Calculations on Cs2NaErCl6 (Fm-3m) with r2SCAN+rVV10 yield a volume of the unit cell of 1188 Å³, a number of atoms in the cell of 40 and a volume per atom of 29.69 Å³. Calculations on orthorhombic Hf₂Co₂Zn (Immm, no. 71) with r²SCAN yield a volume of the unit cell (Z = 2) of 154.2 Å³. Calculations on rhombohedral Si₅GeSn₄ (R3m, no. 160) with LAK yield a volume of the unit cell (hexagonal axes) of 813.1 Å³, a number of formula units Z of 3 and a volume per atom of 27.10 Å³. With rev-vdW-DF2, we obtain for trigonal Ge₂Ga₂Se₅ (P-3m1, no. 164) a volume of the unit cell of 200.0 Å³, a number of formula units Z of 1 and a volume per atom of 22.23 Å³. With r²SCAN, we obtain for orthorhombic YNiAl₃ (Pnma, no. 62) a volume of the unit cell of 346.3 Å³ and a number of atoms in the cell of 20. Calculations on wurtzite aluminium arsenide (P6₃mc, no. 186) with PET-OMAD-S (machine-learned potential) yield a volume of the unit cell of 91.57 Å³, a number of formula units Z of 2 and a volume per atom of 22.89 Å³. Calculations on tetragonal LaAgAl₅ (P4/mmm, no. 123) with r²SCAN yield a volume of the unit cell of 142.8 Å³, a number of formula units Z of 1 and a volume per atom of 20.40 Å³. Calculations on cubic Ge₅C₃ (P-43m, no. 215) with GFN1-xTB (tight binding) yield a volume of the unit cell of 122.5 Å³ and a number of atoms in the cell of 8. With r²SCAN, we obtain for tetragonal Ta₄Rh₉Pt₇ (P4/mmm, no. 123) a volume of the unit cell of 592.8 Å³ and a number of formula units Z of 2. Calculations on monoclinic TaGa (P2₁/m, no. 11) with r²SCAN yield a volume of the unit cell of 64.69 Å³, a number of atoms in the cell of 4 and a volume per atom of 16.17 Å³. With r²SCAN, we obtain for Hf2N2Te (P42/nmc) a volume of the unit cell (10 atoms) of 191.6 Å³. With PBEsol+U, we obtain for trigonal Mg₃Zn₂CdSe₆ (P31m, no. 157) a volume of the unit cell (Z = 1) of 302.2 Å³. Calculations on tetragonal CsNaHgS₂ (I-4m2, no. 119) with vdW-DF-C09 yield a volume of the unit cell of 265.3 Å³, a number of atoms in the cell of 10 and a volume per atom of 26.53 Å³. With optB88-vdW, we obtain for Li2O (Fm-3m) a volume of the unit cell of 98.61 Å³ and a number of atoms in the cell of 12. With r²SCAN, we obtain for orthorhombic In₆AsSb₅ (Pmmm, no. 47) a volume of the unit cell (Z = 1) of 318.4 Å³. With MACE-MPA-0 (machine-learned potential), we obtain for hexagonal Co (cobalt metal) (P6/mmm, no. 191) a volume of the unit cell (3 atoms) of 33.55 Å³ and a volume per atom of 11.18 Å³. Calculations on cubic BaReO₃ (Pm-3m, no. 221) with r²SCAN yield a volume of the unit cell (5 atoms) of 66.00 Å³. Calculations on Y2PF2 (R-3m) with r2SCAN+rVV10 yield a volume of the unit cell (hexagonal axes) of 267.3 Å³, a number of formula units Z of 3 and a volume per atom of 17.82 Å³. Calculations on double perovskite Ba₂CoMoO₆ with LAK yield a volume of the unit cell of 540.9 Å³ and a number of formula units Z of 4. Calculations on orthorhombic PdNiGe₂ (Pmn2₁, no. 31) with LDA yield a volume of the unit cell of 114.6 Å³, a number of formula units Z of 2 and a volume per atom of 14.32 Å³. Calculations on orthorhombic TaNb₂WO₈ (Cmm2, no. 35) with SevenNet-l3i5 (machine-learned potential) (remark: doubtful: it relaxed to a cell whose proportions differ from the given one's by over 8%) yield a volume of the unit cell (Z = 2) of 296.6 Å³. Calculations on trigonal Zr₂As₂S (P-3m1, no. 164) with PET-MAD-S 1.6 (machine-learned potential) yield a volume of the unit cell of 110.6 Å³ and a number of atoms in the cell of 5. Calculations on trigonal Zn₃O₂ (P3m1, no. 156) with r²SCAN yield a volume of the unit cell of 68.15 Å³ and a number of formula units Z of 1. Calculations on tetragonal Co₅Pt₄ (I4/mmm, no. 139) with r²SCAN yield a volume of the unit cell of 234.4 Å³ and a number of formula units Z of 2.